{"compound": "YCr2Fe10", "space_group": "Immm, No. 71", "method": "r2SCAN meta-GGA", "electrons per atom (filled shells, Y 4d)": 2.4, "band centre from the Fermi level (filled shells, Y 4d) [eV]": -2.33, "electrons per atom (filled shells, Cr 3d)": 5.1, "band centre from the Fermi level (filled shells, Cr 3d) [eV]": -2.02, "electrons per atom (filled shells, Fe 3d)": 6.7, "band centre from the Fermi level (filled shells, Fe 3d) [eV]": -2.48}
{"compound": "NaAsTeO6", "space_group": "P-31c, No. 163", "method": "r2SCAN meta-GGA", "electrons per atom (filled shells, Te 5p)": 1.3, "band centre from the valence band top (filled shells, Te 5p) [eV]": -4.88, "electrons per atom (filled shells, O 2p)": 4.9, "band centre from the valence band top (filled shells, O 2p) [eV]": -2.03}